r2SCAN+U shifted to the HSE06 gap run on Li2SrUF8 in I-4, no. 82 finished: ordinary-ray index of refraction at a wavelength of 589 nm = 1.51, c-axis refractive index at 589 nm = 1.53
r2SCAN+rVV10 run on I4_1md NbP(001) covered by I4/mmm WSi2(001) finished: shortest distance across the interface = 2.52 Å